Computed values

r²SCAN+D3(BJ) gives MoW3S7Te [P3m1] a volume of the conventional unit cell of 225.1 Å³ and a number of formula units Z of 1.
r²SCAN+rVV10 gives PbCr4Se8 [R-3m] a volume of the conventional unit cell (hexagonal axes, 39 atoms) of 941.1 Å³ and a volume per atom of 24.13 Å³.
r²SCAN predicts that LaZn2In [Pmma] has a volume of the conventional unit cell (Z = 2) of 178.3 Å³.
r²SCAN+rVV10 gives Rb2HgBr3Cl [Immm] a volume of the conventional unit cell of 492.0 Å³ and a number of formula units Z of 2.
r²SCAN+rVV10 predicts that RhSBr5 [P-1] has a volume of the conventional unit cell (Z = 2) of 402.8 Å³.
r²SCAN predicts that MgTa3H5 [Cm] has a volume of the conventional unit cell of 170.1 Å³ and a number of atoms in the cell of 18.
r²SCAN+rVV10 gives GdBi3O6 [P2/c] a volume of the conventional unit cell of 344.0 Å³, a number of atoms in the cell of 20 and a volume per atom of 17.20 Å³.
SevenNet-0 (machine-learned potential) predicts that L12 FeNi3 has a volume of the conventional unit cell of 44.16 Å³ and a number of atoms in the cell of 4.
GGA-PBEsol gives Ba2HgIn [Immm] a volume of the conventional unit cell (8 atoms) of 283.2 Å³ and a volume per atom of 35.39 Å³.
r²SCAN+U gives Na2MnFe2(PO4)3 [C2/c] a volume of the conventional unit cell of 888.0 Å³ and a number of formula units Z of 4.
r²SCAN gives Rb2LiBO3 [C2] a volume of the conventional unit cell (28 atoms) of 421.7 Å³.
PBE+U gives SrNiSi2O6 [C2/c] a volume of the conventional unit cell (Z = 4) of 473.6 Å³.